Computed values

hexagonal Sm(OH)3 was studied in the Bethe-Salpeter equation (on r²SCAN's bands, from G0W0's gap) (remark: 4f levels left out), where its calculated lowest dipole-allowed excitonic transition energy (using the G_0W_0 gap) equals 6.02 eV.